First-principles data

Within r²SCAN, EuTaO4 (I41/amd) (remark: the magnetic order is undecided) is found to have a net magnetic moment of 6.0 μB/formula unit.
Within r²SCAN, Li3GdSb2 (P-3m1) is found to have a magnetic moment per formula unit of 0.00 μB.
W2MoZn (P4/nmm) was studied in r²SCAN, where its total spin moment equals 0.00 μB per formula unit.
Within GGA-PBE, Y3Cr6Co7C2 (P6/mmm) (remark: another spin order may be lower) is found to have a magnetic moment of 4.75 μB per formula unit.
Within r²SCAN, BaIn2Ga2 (I4/mmm) is found to have a magnetic moment of 0.00 μB/formula unit.
Within r²SCAN, Fe3Zn (Fm-3m) is found to have a total spin moment of 7.9 μB per formula unit.
TlSrNpBr6 (P-31c) was studied in r2SCAN+rVV10, where its magnetic moment per formula unit equals 0.00 μB.
KMnZnAs2 (I-4m2) was studied in r²SCAN, where its total spin moment equals 4.0 μB per formula unit.
Sc2TiLaO6 (R3) was studied in r2SCAN+rVV10 (remark: another spin order may be lower), where its total magnetic moment equals 1.0 μB/formula unit.
Cs2MnCoF6 (P4/mmm) was studied in PBE+U (remark: another spin order may be lower), where its net magnetic moment equals 2.0 μB per formula unit.
Within r2SCAN+rVV10, Hf2TeO6 (C2/c) is found to have a net magnetic moment of 0.00 μB/formula unit.
Within GGA-PBEsol, Sc3NiIn2 (P4/mmm) (remark: doubtful) is found to have a total spin moment per formula unit of 0.35 μB.
Within r²SCAN, RhOF (Pmn21) is found to have a magnetic moment of 0.00 μB per formula unit.
Within LDA+SOC, ReCo3 (P63/mmc) is found to have a magnetic moment of 0.00 μB per formula unit.
Within r²SCAN, V5Si4 (P41212) is found to have a total spin moment of 1.91 μB/formula unit.
Within r²SCAN, NaNi2AlO6 (C2/m) is found to have a net moment per formula unit of 0.00 μB.
Within GGA-PBE, Dy4Tl3 (R-3) (remark: 4f moments left out) is found to have a magnetic moment per formula unit of 0.00 μB.
Within DFT-LDA, Mo4IrCoSi2 (P-4m2) (remark: another spin order may be lower) is found to have a total magnetization of 0.66 μB per formula unit.
RaTeI (Pnma) was studied in r2SCAN+rVV10, where its M_tot per f.u. equals 0.00 μ_B.
Within r2SCAN+rVV10, SrSn3S4 (R3m) is found to have a total magnetic moment of 0.00 μB/formula unit.
Mn5Pt4Sb4 (P-43m) was studied in GGA-PBE, where its magnetic moment equals 12.96 μB per formula unit.
Within r²SCAN, CaMnC (P42/nnm) is found to have a net magnetic moment of 0.00 μB/formula unit.
KRhO2 (R-3m) was studied in r²SCAN, where its magnetic moment equals 0.00 μB per formula unit.
half-Heusler NaMgP was studied in r²SCAN, where its net moment per formula unit equals 0.00 μB.
Within r2SCAN+U, Sr4CoTaO8 (Cmmm) is found to have a net magnetic moment of 0.00 μB per formula unit.
Within r²SCAN, FeCr2Se4 (C2/m) (remark: the magnetic order is undecided) is found to have a net magnetic moment of 0.00 μB/formula unit.
LaNi4Ir (Cmmm) was studied in r²SCAN, where its total magnetic moment equals 1.68 μB per formula unit.
Mo2F5 (C2/c) was studied in GGA-PBEsol (remark: not the ground state), where its net moment per formula unit equals 7.0 μB.
Within r²SCAN, TaOsAgO6 (P312) (remark: another spin order may be lower) is found to have a magnetic moment per formula unit of 2.00 μB.
Within HSE12s, TmZnSn2 (P4/nmm) (remark: other calculations of this phase find no net moment) is found to have a net moment of 1.06 μB/formula unit.
Within r²SCAN, TaPt5Si (P4/mmm) is found to have a magnetic moment of 0.00 μB/formula unit.
Within r²SCAN, Mn2Ag15O3 (C2/m) is found to have a magnetic moment per formula unit of 0.00 μB.